r2SCAN run on ZrTi2Co3 in P4/mmm finished: 11 component of the elastic stiffness tensor in Voigt notation = 237 GPa, 12 component of the elastic stiffness tensor in Voigt notation = 104 GPa, 13 component of the elastic stiffness tensor in Voigt notation = 97.2 GPa, 33 component of the elastic stiffness tensor in Voigt notation = 265 GPa, 44 component of the elastic stiffness tensor in Voigt notation = 75.1 GPa, 66 component of the elastic stiffness tensor in Voigt notation = 79.4 GPa
DD-PBE0 run on BaSn₂O₃ in C2/c finished: calculated minimum direct energy gap = 2.597 eV
r2SCAN+rVV10 run on amorphous 77Ga₂O₃·23SnO₂ (remark: a learned potential made the glass) finished: dielectric constant (electronic part) = 3.72, total static dielectric constant = 11.9
r2SCAN run on Cs₃ClBr₂ in P3̄m1 finished: cell volume per atom = 46.9 Å³/atom
PBEsol run on Ba2ScSbO6 in Fm-3m, +2.25% biaxial strain in the (001) plane finished: lowest optical phonon frequency at Γ (imaginary shown as negative) = 84.54 cm^-1, average high-frequency dielectric constant = 4.631, static refractive index n(0) averaged over directions = 2.152, double refraction (ne − no) = 0.009
r2SCAN shifted to the HSE06 gap run on Ba2UN3 in Cmme finished: calculated absorption onset relative to the band gap = 0.49 eV, direct optical absorption onset E_onset at 10 μm⁻¹ = 1.33 eV, coefficient of direct absorption for 589 nm light = 24 per μm, ideal solar cell efficiency for a 0.5 μm thick absorber with direct absorption only = 14.3 %
r2SCAN run on TlCrS₂ in R3m finished: calculated direct band gap = 1.27 eV, calculated band-gap energy (incl. SOC) = 0.00 eV
r2SCAN+rVV10 run on P63/mmc Ti(0001) on P4/nmm LiOH(001) (remark: this method failed a lab check: work of separation) finished: work of separation W_sep = 2.31 J/m2